Crystal & Space group & Functional & Remark & Net magnetic moment [μB/formula unit] \\
\hline
SrZrSi & Pmmn, #59 & r2SCAN meta-GGA & - & 0.00 \\
Ta$_4$WGeC$_4$ & P-6m2, #187 & r2SCAN meta-GGA & - & 0.00 \\
thenardite-type Cd$_2$SiO$_4$ & - & r²SCAN+rVV10 & - & 0.00 \\
Lu$_2$TaO$_4$(AsO$_4$) & I-4m2, #119 & r2SCAN meta-GGA & - & 0.00 \\
BeB$_2$N$_2$ & R-3m, #166 & r2SCAN meta-GGA & - & 0.00 \\
MgTiO$_2$ & P6$_3$/mmc, #194 & r2SCAN meta-GGA & - & 0.00 \\
perovskite-type Sc$_3$InB & - & r2SCAN meta-GGA & - & 0.00 \\
Fe2SnBiO6 & R3 & PBE+U & another spin order may be lower & 1.0 \\